| crystal | space group | functional | energy above the convex hull [meV per atom] | E_coh per atom [eV/atom] | D(EF) [per eV per atom] | γ_bare [mJ/(mol K²)] | mass density [g/cm³] | formation energy per atom including spin-orbit coupling [eV/atom] |
|---|---|---|---|---|---|---|---|---|
| Hf3NiPd2GaAl2 | No. 38 | r²SCAN | 10 | 5.39 | 0.24 | 5.04 | 10.34 | -0.728 |
| Sc2MgHg | Fm-3m | r²SCAN | 58 | 2.83 | 0.71 | 6.72 | 5.99 | -0.310 |